Compound	Space group	Method	Result
CuGaZrTe3	P21/m	r2SCAN+rVV10	copper electric field gradient (V_zz) 1.65 ×10²¹ V/m²; EFG asymmetry (Cu) 0.31; Cu quadrupolar coupling constant C_Q (absolute value) 8.76 MHz; highest Cu NQR frequency 4.45 MHz; gallium electric field gradient (V_zz) -2.26 ×10²¹ V/m²; EFG asymmetry (Ga) 0.62
RuCa₆N₅	Cmcm	DFT-r2SCAN	ruthenium electric field gradient (V_zz) 10.5 ×10²¹ V/m²; EFG asymmetry (Ru) 0.47; Ru quadrupolar coupling constant C_Q (absolute value) 117 MHz; highest Ru NQR frequency 33.6 MHz
BaCuBiAs	P4/nmm	r2SCAN+rVV10	barium electric field gradient (V_zz) -0.87 ×10²¹ V/m²; EFG asymmetry (Ba) 0.00; Ba quadrupolar coupling constant C_Q (absolute value) 4.97 MHz; highest Ba NQR frequency 2.49 MHz; copper electric field gradient (V_zz) -0.21 ×10²¹ V/m²; EFG asymmetry (Cu) 0.00
Ba2PtAuAs2	P-6m2	r2SCAN+rVV10	barium electric field gradient (V_zz) -5.86 ×10²¹ V/m²; EFG asymmetry (Ba) 0.00; Ba quadrupolar coupling constant C_Q (absolute value) 33.4 MHz; highest Ba NQR frequency 16.7 MHz